Simulation summary

We ran DFT (PBEsol) on C$_{13}$H$_{11}$Br$_2$N$_2$Sb [Cm, monoclinic] (+0.8% biaxial strain in the (001) plane) (remark: doubtful) and found that its hole conductivity effective mass (directional harmonic mean) is 8.118 m0.
We ran rVV10 on C$_3$H$_6$CrN$_2$O$_6$ [P2$_1$/m, monoclinic] (remark: doubtful) and found that its hole conductivity effective mass (directional harmonic mean) is 5.105 m0.
When RhC$_6$N$_6$H$_3$ [P$\bar{3}$1m, trigonal] (+1.2% biaxial strain in the (0001) plane) is calculated with rVV10 (remark: doubtful: it relaxed to a cell whose proportions differ from the given one's by over 8%), the hole conductivity effective mass (directional harmonic mean) is 3.016 m0, the E$_{strain}$ is 0.180 meV atom⁻¹ and the mean in-plane stress (negative in compression) is 0.169 GPa.
When La4TeSe3Cl4 [Fmm2] is calculated with r²SCAN+D3(BJ) (remark: doubtful), the hole conductivity effective mass (directional harmonic mean) is 0.595 m0.
We ran r²SCAN+D3(BJ) on InAlSe$_3$ [Cmc2$_1$, orthorhombic] and found that its hole conductivity effective mass (directional harmonic mean) is 0.693 m0.
When Ag$_2$SnTe$_3$ [Cmc2$_1$, orthorhombic] is calculated with r2SCAN meta-GGA (remark: doubtful: the gap is so narrow that the bands may be inverted), the hole conductivity effective mass (directional harmonic mean) is 1.021 m0.
When In$_2$ZrF$_6$ [C2/m, monoclinic] is calculated with DFT (PBEsol), the hole conductivity effective mass (directional harmonic mean) is 0.893 m0, the Voigt–Reuss–Hill shear modulus is 7.35 GPa, the Young's modulus (Voigt–Reuss–Hill average) is 18.87 GPa, the Poisson's ratio (Voigt–Reuss–Hill average) is 0.283 and the longitudinal acoustic velocity (polycrystalline average) is 2.405 km/s.
We ran HISS on NaNiCl3 [R-3] (remark: doubtful) and found that its hole conductivity effective mass (directional harmonic mean) is 1.969 m0.